With r2SCAN+U, we obtain for the iron palladium oxide FePdO4 (space group I4_1md) a mean Fe on-site force constant of 277 N/m, a mean Pd on-site force constant of 533 N/m and a mean O on-site force constant of 204 N/m.
With r2SCAN+U, we obtain for VO (space group Pmmn) a mean V on-site force constant of 226 N/m and a mean O on-site force constant of 186 N/m.
Calculations on the magnesium tin germanide Mg4SnGe (space group R-3m) with r2SCAN yield a mean Mg on-site force constant of 66 N/m, a mean Sn on-site force constant of 112 N/m and a mean Ge on-site force constant of 89 N/m.
With r2SCAN+U, we obtain for the manganese vanadium oxide Mn2VO6 (space group P4_2/mnm) a mean Mn on-site force constant of 405 N/m, a mean V on-site force constant of 321 N/m and a mean O on-site force constant of 234 N/m.
Calculations on NaP4N7 (space group C2/c) with r2SCAN yield a mean Na on-site force constant of 42 N/m, a mean P on-site force constant of 795 N/m and a mean N on-site force constant of 482 N/m.
With r2SCAN+U, we obtain for PbFe3(PO4)(SO4)(OH)6 (space group R3m) a mean Pb on-site force constant of 62 N/m, a mean Fe on-site force constant of 276 N/m, a mean H on-site force constant of 248 N/m, a mean P on-site force constant of 962 N/m, a mean S on-site force constant of 1198 N/m and a mean O on-site force constant of 356 N/m.
Calculations on Sr3BiO3Cl3 (space group Pnma) with r2SCAN yield a mean Sr on-site force constant of 101 N/m, a mean Bi on-site force constant of 317 N/m, a mean O on-site force constant of 158 N/m and a mean Cl on-site force constant of 46 N/m.
With r2SCAN+rVV10, we obtain for CrGeTe3 (CGT) (space group R-3) a mean Cr on-site force constant of 129 N/m, a mean Ge on-site force constant of 187 N/m and a mean Te on-site force constant of 104 N/m.